Ca₂MgPt₃Ga₄ (P4̄m2) / r²SCAN / Pt 5d orbital occupancy per atom: 9.1 / occupied Pt 5d band center relative to the Fermi level: -3.59 eV / Ga 4s orbital occupancy per atom: 1.3 / occupied Ga 4s band center relative to the Fermi level: -6.71 eV / Ga 4p orbital occupancy per atom: 2.5 / occupied Ga 4p band center relative to the Fermi level: -3.09 eV
strontium gallate (P2₁), Eu_Sr, 2a (0.2, 0, 0.04) / r2SCAN with HSE06 band edges / zero-phonon line energy E_ZPL for capture of a hole by the defect with charge 0: 2.97 eV / lattice relaxation energy for hole capture by the 0 charge state: 0.71 eV / average vibrational quantum for hole capture by a center of charge 0: 54 meV / lower limit of the Huang-Rhys parameter for hole capture at q = 0: 13.2 / classical hole capture barrier (q = 0): 1.79 eV / vertical emission energy for radiative hole capture by the 0 state: 2.26 eV
Y₄Rh₁₂Si (Im3̄m) / r²SCAN / mean atomic volume: 16.2 Å³ per atom
Sr₅PtAg₂ (C2/c) / r²SCAN / N_4d(EF) of Sr in states/(eV·Sr atom): 0.55 / N_5d(EF) of Pt in states/(eV·Pt atom): 0.059 / N_4d(EF) of Ag in states/(eV·Ag atom): 0.018